Computed values

Q: What does r²SCAN+U give for tetragonal O6TcTi2 (P42/mnm)?
A: The net magnetic moment is 0.00 μB/formula unit.

Q: What does SCAN give for cubic FeIr7 (Fm-3m) (remark: not the ground state)?
A: The net magnetic moment is 4.35 μB/formula unit.

Q: What does r²SCAN give for Ba2CdAlSi2 (P-6m2)?
A: The net magnetic moment is 0.00 μB/formula unit.

Q: What does r²SCAN give for hexagonal Ga2InNi3 (P-6m2)?
A: The net magnetic moment is 0.00 μB/formula unit.

Task: estimate the r²SCAN result for tetragonal copper nitroprusside (C5CuFeN6O).
Answer: net magnetic moment 0.00 μB/formula unit

Task: estimate the r²SCAN result for orthorhombic B4CaLuRu2 (Pmc21).
Answer: net magnetic moment 0.00 μB/formula unit

Q: What does r²SCAN give for CoNi2Cu2 (I4/mmm) (remark: other calculations of this phase find no net moment)?
A: The net magnetic moment is 3.04 μB/formula unit.

Q: What does r²SCAN give for cubic Cu4MgMn (F-43m)?
A: The net magnetic moment is 4.15 μB/formula unit.

Q: What does r²SCAN+rVV10 give for Pt2Mo-type MoNi2 (Immm)?
A: The net magnetic moment is 0.00 μB/formula unit.

Task: estimate the r²SCAN+rVV10 result for ThCr2Si2-type Ir2LaSi2.
Answer: net magnetic moment 0.00 μB/formula unit

Q: What does r²SCAN give for tetragonal CaMgO2 (P4/nmm)?
A: The net magnetic moment is 0.00 μB/formula unit.

Q: What does GAM give for FeCo4Ni3 (R3m) (remark: another spin order may be lower)?
A: The net magnetic moment is 11.86 μB/formula unit.

Q: What does HSEsol give for orthorhombic LaO4SrV (Cmcm) (remark: another spin order may be lower)?
A: The net magnetic moment is 2.00 μB/formula unit.

Q: What does v2-sregTM give for rhombohedral La2TeTi (R-3m) (remark: not the ground state)?
A: The net magnetic moment is 2.11 μB/formula unit.

Q: What does HSE give for ZnAs2 (P21/c)?
A: The net magnetic moment is 0.00 μB/formula unit.

Task: estimate the r²SCAN result for tetragonal Be2S4Sn (I-4).
Answer: net magnetic moment 0.00 μB/formula unit

Q: What does r²SCAN give for tetragonal Co2TeY5 (I4/mcm)?
A: The net magnetic moment is 0.00 μB/formula unit.

Q: What does r²SCAN give for tetragonal Al4TiV (P4/nmm)?
A: The net magnetic moment is 0.00 μB/formula unit.

Task: estimate the GGA-PBE result for hexagonal Ge6Mn6Sc (P6/mmm) (remark: other calculations of this phase find no net moment).
Answer: net magnetic moment 11.58 μB/formula unit

Task: estimate the r²SCAN+U+rVV10 result for cubic Br6CaNiRb2 (Fm-3m).
Answer: net magnetic moment 0.00 μB/formula unit

Task: estimate the r²SCAN result for hexagonal AuGaV (P-62m) (remark: not the ground state).
Answer: net magnetic moment 2.46 μB/formula unit

Q: What does GGA-PBEsol give for cubic CrO6Sr2Ti (Fm-3m) (remark: other calculations of this phase find no net moment)?
A: The net magnetic moment is 2.0 μB/formula unit.

Q: What does GGA-PBEsol give for triclinic Li3Sc5Si16W12 (P1)?
A: The net magnetic moment is 0.00 μB/formula unit.

Q: What does r²SCAN give for tetragonal Ir4Sc5Si10 (P4/mbm)?
A: The net magnetic moment is 0.00 μB/formula unit.

Q: What does r²SCAN give for cubic Hg4Mg3Pb (Im-3m)?
A: The net magnetic moment is 0.00 μB/formula unit.

Task: estimate the r²SCAN+rVV10 result for monoclinic F6K2Ru (C2/m).
Answer: net magnetic moment 0.00 μB/formula unit

Q: What does r²SCAN give for monoclinic NaPt8 (C2/m)?
A: The net magnetic moment is 0.00 μB/formula unit.

Task: estimate the r²SCAN result for cubic F3Mo (Im-3).
Answer: net magnetic moment 0.00 μB/formula unit

Q: What does r²SCAN give for tetragonal GeTeTi (P4/nmm)?
A: The net magnetic moment is 0.00 μB/formula unit.

Q: What does r²SCAN+U give for monoclinic GaNaO8W2 (C2/c)?
A: The net magnetic moment is 0.00 μB/formula unit.

Task: estimate the r²SCAN+rVV10 result for rhombohedral As2KMg4P (R-3m).
Answer: net magnetic moment 0.00 μB/formula unit

Q: What does r²SCAN give for hexagonal Ga3Ir2La (P6/mmm)?
A: The net magnetic moment is 0.00 μB/formula unit.